Computed values

LDA run on BaMg3La2 (space group P4/mmm) finished: average DOS within approximately ±0.4 eV of the Fermi level = 1.038 states/eV per atom
vdW-DF-cx run on TiGe2 (space group P6_222) finished: average DOS within approximately ±0.4 eV of the Fermi level = 0.460 states/eV per atom
GGA-PBEsol run on V2Ta5C7 (space group R-3m), N on the C site (N(C)) (site 3 of 4), dopant: N, 4.76% finished: average DOS within approximately ±0.4 eV of the Fermi level = 0.391 states/eV per atom
LDA run on Pt3NbS8 (space group P-3m1), fixed NbSn3S8 cell finished: average DOS within approximately ±0.4 eV of the Fermi level = 0.316 states/eV per atom